Computed values

B₂Ga₂Al₃P₇ (R3m, rhombohedral) / r2SCAN / lowest zone-center optical phonon frequency (negative if imaginary) 54.89 cm^-1
rutile SnO₂ / PBEsol+D3(BJ)-ATM+SOC / lowest zone-center optical phonon frequency (negative if imaginary) 93.74 cm^-1
Ti₂CuAl₃ (Cmmm, orthorhombic) / HSE06 / lowest zone-center optical phonon frequency (negative if imaginary) 133.0 cm^-1
RbNa₂BN₂ (I4/mmm, tetragonal) / PBEsol+D3(BJ) / lowest zone-center optical phonon frequency (negative if imaginary) 101.0 cm^-1
Ti₂V₃Mn (R3̄m, rhombohedral) / PBEsol / lowest zone-center optical phonon frequency (negative if imaginary) 169.2 cm^-1
AgCN (P6mm) / HSE06+D3 / lowest zone-center optical phonon frequency (negative if imaginary) 159.9 cm^-1
fluorite-type SrCl₂ (Fm3̄m, cubic), under uniaxial strain of -1.6% in the [110] direction / PBEsol+D3(BJ) / lowest zone-center optical phonon frequency (negative if imaginary) 150.1 cm^-1
Ba₂CrSbO₆ (Fm3̄m, cubic), under biaxial strain of +1.5% in the (111) plane / PBE0 / lowest zone-center optical phonon frequency (negative if imaginary) 122.7 cm^-1
CsRbAu₂F₈ (Imm2, orthorhombic) / PBEsol / lowest zone-center optical phonon frequency (negative if imaginary) 26.26 cm^-1 / ⟨ε_∞⟩ 2.557 / long-wavelength refractive index n_∞ averaged over polarisation directions 1.599
CdZn3Hg2S5Se (Cm), +3.6% biaxial strain in the (001) plane / HSE06 / lowest zone-center optical phonon frequency (negative if imaginary) 21.66 cm^-1
TiSiC2 (P-4m2), +0.8% uniaxial strain along [100] / PBEsol / lowest zone-center optical phonon frequency (negative if imaginary) 255.8 cm^-1 / average lattice thermal conductivity at 300 K 82.40 W/m-K / lattice thermal conductivity κ_⊥ (normal to c) at 300 K 98.65 W/m-K / c-axis κ_lat at 300 K 49.89 W/m-K / isotopically pure lattice thermal conductivity κ_pure at 300 K, averaged over x, y and z 89.63 W/m-K
Sn₃Si₅Ge₈ (R3m, rhombohedral) / PBEsol / lowest zone-center optical phonon frequency (negative if imaginary) 29.85 cm^-1 / average lattice thermal conductivity at 300 K 20.83 W/m-K / lattice thermal conductivity κ_⊥ (normal to c) at 300 K 25.18 W/m-K / c-axis κ_lat at 300 K 12.14 W/m-K / isotopically pure lattice thermal conductivity κ_pure at 300 K, averaged over x, y and z 23.84 W/m-K
CdHgZn₂Se₄ (I4̄, tetragonal) / r2SCAN / lowest zone-center optical phonon frequency (negative if imaginary) 38.02 cm^-1
Sr₂Li₂CoO₂S₂ (I4/mmm, tetragonal), under uniaxial strain of +0.75% in the [001] direction / MACE-MPA-0 (machine-learned potential) (remark: doubtful: it relaxed to a cell whose proportions differ from the given one's by over 8%) / lowest zone-center optical phonon frequency (negative if imaginary) 76.46 cm^-1
Zn₃S₂Te (I4̄m2, tetragonal) / Stillinger-Weber (force field) / lowest zone-center optical phonon frequency (negative if imaginary) 90.05 cm^-1
ScHBrI (P6₃mc, hexagonal), lattice parameters set to YHBrI values / rVV10 / lowest zone-center optical phonon frequency (negative if imaginary) 12.85 cm^-1